Crystal; Symmetry; System; Theory; Remark; Result
LiGaS2; Pna21; holes; r2SCAN+SOC; -; "(S²σ/τ)_max at room temperature 8.3 ×10¹⁰ W/(m K² s); (S²σ/τ)_max at T = 600 K 21 ×10¹⁰ W/(m K² s); (S²σ/τ)_max at T = 900 K 29 ×10¹⁰ W/(m K² s)"
monoclinic Y(SeO4)F; C2/m; hole transport; r2SCAN+SOC; The holes are so heavy that they may hop rather than move in bands, which the calculation assumes; "(S²σ/τ)_max at room temperature 11 ×10¹⁰ W/(m K² s); (S²σ/τ)_max at T = 600 K 11 ×10¹⁰ W/(m K² s); (S²σ/τ)_max at T = 900 K 12 ×10¹⁰ W/(m K² s)"
monoclinic ordered Ga0.125Al0.875N; Cm; hole transport; HSE06+SOC; -; maximum power factor divided by relaxation time at room temperature with a Seebeck coefficient magnitude of at least 100 μV/K 6.8 ×10¹⁰ W/(m K² s)
C18H15AgN4O4; P-1; holes; r2SCAN+SOC; The holes are so heavy that they may hop rather than move in bands, which the calculation assumes; "(S²σ/τ)_max at room temperature 2.6 ×10¹⁰ W/(m K² s); (S²σ/τ)_max at T = 600 K 1.6 ×10¹⁰ W/(m K² s); (S²σ/τ)_max at T = 900 K 1.1 ×10¹⁰ W/(m K² s)"
tetragonal strontium metatantalate; P4/mmm; conduction electrons; r2SCAN+SOC; -; "(S²σ/τ)_max at room temperature 7.0 ×10¹⁰ W/(m K² s); (S²σ/τ)_max at T = 600 K 21 ×10¹⁰ W/(m K² s); (S²σ/τ)_max at T = 900 K 35 ×10¹⁰ W/(m K² s)"
orthorhombic CuPtGaO4; Imma; conduction electrons; HSE06+SOC; -; maximum power factor divided by relaxation time at room temperature with a Seebeck coefficient magnitude of at least 100 μV/K 3.1 ×10¹⁰ W/(m K² s)
rhombohedral ScInS2; R3m; hole transport; HSE06+SOC; -; "(S²σ/τ)_max at room temperature 3.5 ×10¹⁰ W/(m K² s); (S²σ/τ)_max at T = 600 K 9.2 ×10¹⁰ W/(m K² s); (S²σ/τ)_max at T = 900 K 16 ×10¹⁰ W/(m K² s)"
trigonal MgZn2P2; P-3m1; conduction electrons; HSE06+SOC; -; "maximum power factor divided by relaxation time at room temperature with a Seebeck coefficient magnitude of at least 100 μV/K 13 ×10¹⁰ W/(m K² s); maximum power factor divided by relaxation time at 600 K with a Seebeck coefficient magnitude of at least 100 μV/K 52 ×10¹⁰ W/(m K² s)"
3R-WS2; R3m; holes; r2SCAN+SOC; The undoped crystal's own electrons and holes change the coefficient by 10 μV/K or more up to 10¹⁸ per cm³ at 900 K, and the second set's often at heavier doping and lower temperature too. Those values hang on the gap, and on giving electrons and holes the same relaxation time. r2SCAN usually makes a gap too narrow. HSE06 gives these bands a gap of 1.45 eV; "maximum power factor divided by relaxation time at room temperature with a Seebeck coefficient magnitude of at least 100 μV/K 3.4 ×10¹⁰ W/(m K² s); maximum power factor divided by relaxation time at 600 K with a Seebeck coefficient magnitude of at least 100 μV/K 9.6 ×10¹⁰ W/(m K² s); maximum power factor divided by relaxation time at 900 K with a Seebeck coefficient magnitude of at least 100 μV/K 22 ×10¹⁰ W/(m K² s)"
monoclinic Ca2BiScO6; P21/c; hole transport; r2SCAN+SOC; -; (S²σ/τ)_max at room temperature 19 ×10¹⁰ W/(m K² s)
monoclinic Mg2Si2AsP3; C2; hole transport; HSE06+SOC; -; maximum power factor divided by relaxation time at room temperature with a Seebeck coefficient magnitude of at least 100 μV/K 25 ×10¹⁰ W/(m K² s)
orthorhombic ordered Hg0.5Cd0.5Te; Pmn21; conduction electrons; r2SCAN+SOC; The undoped crystal's own electrons and holes change the coefficient by 10 μV/K or more up to 10¹⁸ per cm³ at 600 K and up to 10¹⁸ at 900 K, and the second set's often at heavier doping and lower temperature too. Those values hang on the gap, and on giving electrons and holes the same relaxation time. r2SCAN usually makes a gap too narrow. HSE06 gives these bands a gap of 0.45 eV; "maximum power factor divided by relaxation time at 600 K with a Seebeck coefficient magnitude of at least 100 μV/K 1.7 ×10¹⁰ W/(m K² s); maximum power factor divided by relaxation time at 900 K with a Seebeck coefficient magnitude of at least 100 μV/K 3.5 ×10¹⁰ W/(m K² s)"
tetragonal NH4AgMoS4; I-4; conduction electrons; HSE06+SOC; -; maximum power factor divided by relaxation time at room temperature with a Seebeck coefficient magnitude of at least 100 μV/K 7.7 ×10¹⁰ W/(m K² s)
monoclinic CdSnSbP; Cc; conduction electrons; r2SCAN+SOC; The undoped crystal's own electrons and holes change the coefficient by 10 μV/K or more up to 10¹⁸ per cm³ at 600 K and up to 10¹⁸ at 900 K, and the second set's often at heavier doping and lower temperature too. Those values hang on the gap, and on giving electrons and holes the same relaxation time. r2SCAN usually makes a gap too narrow. HSE06 gives these bands a gap of 0.56 eV; "maximum power factor divided by relaxation time at room temperature with a Seebeck coefficient magnitude of at least 100 μV/K 0.71 ×10¹⁰ W/(m K² s); maximum power factor divided by relaxation time at 600 K with a Seebeck coefficient magnitude of at least 100 μV/K 2.0 ×10¹⁰ W/(m K² s)"
trigonal arsenic selenide; P-3m1; conduction electrons; HSE06+SOC; -; "maximum power factor divided by relaxation time at room temperature with a Seebeck coefficient magnitude of at least 100 μV/K 10 ×10¹⁰ W/(m K² s); maximum power factor divided by relaxation time at 600 K with a Seebeck coefficient magnitude of at least 100 μV/K 26 ×10¹⁰ W/(m K² s)"
trigonal actinium oxide; P-3m1; hole transport; HSE06+SOC; -; "(S²σ/τ)_max at room temperature 30 ×10¹⁰ W/(m K² s); (S²σ/τ)_max at T = 600 K 45 ×10¹⁰ W/(m K² s); (S²σ/τ)_max at T = 900 K 49 ×10¹⁰ W/(m K² s)"